Simulation summary

- RbLiHfS3 in Cmcm, no. 63, vacancy on the Hf sublattice, at the defect's most favorable μ limit: r2SCAN with HSE06 band edges (remark: further charges may be stable) formation energy with Fermi level in mid gap 2.27 eV